TiAg3 [P63/mmc], -2% biaxial strain in the (0001) plane | HSE03 | net magnetization: 0.49 μ_B/atom
Ru3Al2Si3 [P-1], Si vacancy, site 2i at 0.27 0.03 0.52, in the growth that favours it most | r²SCAN with HSE06 band edges | ΔH_f (E_F = E_VBM + E_g/2): 0.62 eV
ordered Hf0.5Zr0.5O2 [No. 7], La_Zr-Ta_Hf, ordered mixed crystal | PBE0 (remark: some electrons of La_Zr–Ta_Hf(-4) may be the host's own) | metastable (-4/-3) defect level above the top of the valence band: 5.53 eV
triclinic KLi3PbO4 [No. 2], valence-band holes | r²SCAN + spin-orbit coupling (remark: The holes are so heavy that they may hop rather than move in bands, which the calculation assumes) | Seebeck coefficient α for a doping density of 1e+18/cm³ at 900 K: 866 uV/K | Seebeck coefficient α for a doping density of 1e+19/cm³ at 900 K: 668 uV/K | Seebeck coefficient α for a doping density of 1e+20/cm³ at 900 K: 470 uV/K | Seebeck coefficient α for a doping density of 1e+21/cm³ at 900 K: 271 uV/K
cubic Zr4Mo7Ge6 [No. 229] | MACE-MPA-0 (machine-learned potential) | lowest zone-center optical phonon frequency (negative if imaginary): 22.59 cm^-1
Y4MgIn3 [I4/mmm] | r2SCAN meta-GGA | CIE L*: 80 | CIE 1976 a* coordinate: 3 | CIE b*: -1 | CIE 1976 a,b chroma: 3
monoclinic ordered Sn0.25Ge0.75S [No. 6], +2.4% (001) biaxial strain | r²SCAN+rVV10 | lowest zone-center optical phonon frequency (negative if imaginary): 47.68 cm^-1
tetragonal Ti2Rh5GaB2 [No. 127] | r2SCAN meta-GGA | partial DOS of Ti 3d states at E_F per eV and Ti atom: 0.81 | partial DOS of Rh 4d states at E_F per eV and Rh atom: 0.48 | partial DOS of Ga 4s states at E_F per eV and Ga atom: 0.022 | partial DOS of Ga 4p states at E_F per eV and Ga atom: 0.13 | partial DOS of B 2p states at E_F per eV and B atom: 0.099
tetragonal Sc2ZrRh5B2 [No. 127] | r2SCAN meta-GGA | ω_p: 3.59 eV | Fermi velocity v_F (rms): 5.96 ×10⁵ m/s | bulk resistivity × electron mean free path: 23.4 ×10⁻¹⁶ Ω m² | ħω_p,min: 1.42 eV | maximum plasma frequency: 5.89 eV | ρ_0λ along the best axis: 8.92 ×10⁻¹⁶ Ω m²
NiPd4Ag [P4/mmm] | r²SCAN + spin-orbit coupling | magnetization due to electron spin: 0.25 T
trigonal BiGeSbO6 [No. 163] | r2SCAN meta-GGA | formation enthalpy: -1.61 eV/atom
Cr(SO4)F [C2/c] | HSE06 hybrid DFT | maximum absolute site-projected moment within Cr spheres: 2.42 Bohr magnetons
triclinic Mg4ZrN4 [No. 2] | r²SCAN with HSE06 band edges | p-type doping limit above the VBM: 1.16 eV | n-type doping limit below the CBM: -0.40 eV
cubic HfCoPdGa [No. 216] | r2SCAN meta-GGA | mean atoms-in-molecules (AIM) charge on Hf: 1.61 e | mean atoms-in-molecules (AIM) charge on Co: -0.46 e | mean atoms-in-molecules (AIM) charge on Pd: -1.18 e | mean atoms-in-molecules (AIM) charge on Ga: 0.02 e
IrH2Br6 [C2/c] | r²SCAN+rVV10 | Neel temperature: 5.6 K | T_MFA: 9.1 K | asymptotic Curie temperature: -6.4 K | magnon band width: 5.4 meV | maximum magnon velocity: 3.5 km s⁻¹ | lowest magnon propagation speed: 1.4 km s⁻¹
Rb4CaF6 [R-3c] | r2SCAN meta-GGA | m_e* (DOS): 0.54 m_0 | effective density of states in the conduction band at 300 K: 1e+19 cm⁻³ | ΔE to next CB: 1.42 eV | hole effective mass: 42 m_0 | DOS effective mass m*_DOS (holes): 23 m_0 | valence band effective density of states N_v at 300 K: 2.7e+21 cm⁻³
monoclinic In2AlGa5P6Sb2 [No. 6] | r2SCAN meta-GGA | crystal density: 4.521 g cm⁻³ | average nearest-neighbor distance: 2.425 Å | a-axis length: 7.029 Å | lattice constant b: 4.059 Å | unit cell dimension c: 13.52 Å | conventional unit cell angle β: 100.0 deg
Ti3GaC2 MAX phase | r2SCAN meta-GGA | pressure dependence ∂ν_i/∂P of the highest-frequency vibration: 3.8 cm-1/GPa | mode Grüneisen parameter of the highest-frequency phonon: 0.97 | minimum phonon Gruneisen parameter with a low-frequency cutoff of 50 cm-1: 0.96 | elastic bulk modulus: 171 GPa
tetragonal Ba2AgIn [No. 123] | r2SCAN meta-GGA | formation enthalpy: -0.37 eV/atom
VO2F [Cmc21] | r²SCAN+U | B_0: 20 GPa
triclinic BaGeB2S6 [No. 1] | r2SCAN meta-GGA (remark: signs depend on the cell's orientation) | ionic contribution to the Pockels coefficient r22: -0.27 pm/V | ionic contribution to the Pockels coefficient r31: 0.40 pm/V | ionic contribution to the Pockels coefficient r53: 0.23 pm/V | ionic contribution to the Pockels coefficient r11: -0.37 pm/V | ionic contribution to the Pockels coefficient r12: 0.32 pm/V | ionic contribution to the Pockels coefficient r61: 0.25 pm/V
orthorhombic Ag2InSnS4 [No. 31], (100) facet, S termination above 2 Ag | r²SCAN+rVV10 | work function Φ: 5.57 eV
Hf0.75Ti0.25O2 [No. 14], substitutionally disordered alloy | r2SCAN meta-GGA | ΔH_mix: 18.3 meV atom⁻¹ | alloy interaction parameter: 0.293 eV per shared site | crystal density: 8.84 g cm⁻³ | excess volume relative to Vegard's law: 0.7 %
IrAg7 [Fm-3m], +3% biaxial strain in the (001) plane | DFT (PBEsol) | lowest zone-center optical phonon frequency (negative if imaginary): 61.36 cm^-1
tetragonal SrAu2S2 [No. 141], F_S | r²SCAN+rVV10 with HSE06 band edges | (-1/+1) defect level above the top of the valence band: 0.71 eV | (-1/+1) defect level below the bottom of the conduction band: 1.72 eV
monoclinic Ag2MgP2S6 [No. 15] | r2SCAN meta-GGA | theoretical derivative of the band gap with respect to ln V: -0.91 eV | theoretical volume deformation potential of the minimum direct band gap: -0.94 eV
triclinic C14H18N2O [No. 2] | r²SCAN+rVV10 | Bader volume averaged over C sites: 9.1 Å^3 | Bader volume averaged over H sites: 6.6 Å^3 | Bader volume averaged over O sites: 17.2 Å^3 | Bader volume averaged over N sites: 12.6 Å^3
tetragonal Mg4MnTe4S [No. 82] | r²SCAN+rVV10 and HSE06 (remark: signs depend on the cell's orientation) | piezoelectric polarisation per unit strain, e14: 0.12 C/m2 | piezoelectric polarisation per unit strain, e15: 0.10 C/m2 | piezoelectric polarisation per unit strain, e31: 0.10 C/m2 | piezoelectric polarisation per unit strain, e36: 0.12 C/m2
orthorhombic ZrCoSi2 [No. 71] | r2SCAN meta-GGA | zirconium 4d occupation number per atom: 3.2 | centroid of the occupied Zr 4d PDOS (E_F = 0): -2.94 eV | cobalt 3d occupation number per atom: 8.1 | centroid of the occupied Co 3d PDOS (E_F = 0): -2.27 eV | silicon 3p occupation number per atom: 2.9 | centroid of the occupied Si 3p PDOS (E_F = 0): -4.07 eV
Li8SiO6 [P63cm] | r2SCAN meta-GGA | upper-bound estimate of the polarization reversal barrier E_b: 136 meV atom⁻¹ | upper bound on the polar well depth: 136 meV atom⁻¹ | intrinsic coercive field E_c (upper bound): 354 MV/cm | energy difference ΔE (non-polar reference minus polar structure): 136 meV atom⁻¹
BaSrSi4O4N4 [P1] | r2SCAN meta-GGA | effective mass of holes at an angle of 4° to [110]: 2.0 m_0 | hole effective mass along [1−10]: 3.4 m_0 | effective hole mass along a direction tilted 4° from the normal to the a–b plane: 15 m_0
monoclinic Sr2SnO2S2 [No. 12] | HSE06 hybrid DFT | electronic contribution to the dielectric constant: 4.57 | index of refraction: 2.14 | refractive index anisotropy (Δn): 0.245 | below-gap reflectance: 0.131 | electronic polarizability α_e: 18.1 Å³ per formula unit